DFT results

AuScS₂ (R3̄m); AMSET without the carriers' screening of phonons (r2SCAN's bands fitted to HSE06's, with spin-orbit coupling); AMSET-calculated electron mobility μ_e at 300 K 65 cm²/(V s); peak n-type thermoelectric power factor S²σ at 300 K from AMSET 14.3 μW/(cm K²); n-type Seebeck coefficient S (10¹⁹ cm⁻³, 300 K, AMSET) -347 μV K⁻¹; peak n-type ZT at 300 K with an assumed lattice thermal conductivity 0.35; μ_e (AMSET, 300 K, second-best axis) 71 cm²/(V s); inverse electron lifetime due to polar phonons in the impurity-free crystal at 300 K 43.6 per ps